iron germanide (Fe4Ge) (I4/m, No. 87), magnetic configuration: parallel by LDA => magnetic moment 1.57 μB/atom
Mg-Ni-Ir-Zn compound MgNiIrZn (F-43m, No. 216), recoil-free γ-ray resonance absorption by iridium-193 by r²SCAN => isomer shift against Ir metal (Ir) -0.27 mm/s, quadrupole splitting (Ir) 0.00 mm/s
calcium cerium copper selenide (CaCeCuSe3) (Cmcm, No. 63) by r²SCAN+rVV10 => electron density of states mass 1.3 m_e, effective density of conduction states at 300 K 3.7e+19 per cm³, distance to the next conduction band of its spin 0.12 eV, hole density of states mass 32 m_e, effective density of valence states at 300 K 4.5e+21 per cm³, distance to the next valence band of its spin 0.00 eV
ordered CdAs0.5P0.5 (P2_12_12_1, No. 19) by r²SCAN+rVV10 => shear modulus 30 GPa, Young's modulus 78 GPa
Ba3MgTaNbO9 (P3m1, No. 156) by r²SCAN => rms displacement at 298 K (Ba, c) 0.075 Å, rms displacement at 298 K (Ba, perpendicular to c) 0.076 Å, rms displacement at 298 K (Mg, c) 0.072 Å, rms displacement at 298 K (Mg, perpendicular to c) 0.071 Å, rms displacement at 298 K (Ta, c) 0.052 Å, rms displacement at 298 K (Ta, perpendicular to c) 0.054 Å
ordered ZnSe0.5S0.5 (P3m1, No. 156), (10-10)-oriented surface, terminated by ZnSe over ZnS, from the bulk band edges by r²SCAN => surface electron affinity 3.98 eV
As2TeS (Imm2) by r²SCAN+rVV10 => density 4.75 g/cm³, energy above competing phases 96 meV/atom, cohesive energy 2.91 eV/atom, states at Fermi level 0.01 per eV per atom
lanthanum cerium mercury oxide (LaCeHgO2) (I4mm, No. 107) by r²SCAN => states at the Fermi level 0.47 per eV per atom